r²SCAN predicts that Pt3RhBa2Sb4 (space group P-4m2, tetragonal) has an interband ε2 (0.5 eV) of 34, an interband ε2 (0.75 eV) of 27, an interband ε2 (1 eV) of 27, an interband ε2 (1.25 eV) of 25, an interband ε2 (1.5 eV) of 18 and an interband ε2 (2 eV) of 11.
r²SCAN predicts that Au2MgSc (space group Fm-3m, cubic) has a bulk modulus of 106 GPa.
r²SCAN gives GaAg3Ba2Ge4 (space group P-4m2, tetragonal) a permittivity at 633 nm (ε1) of 0.75 and a permittivity at 633 nm (ε2) of 12.
r²SCAN predicts that PtMg2Sr2 (space group C2/c, monoclinic) has a reflectance (450 nm) of 49 %, a reflectance (550 nm) of 57 %, a reflectance (633 nm) of 63 % and a reflectance (650 nm) of 64 %.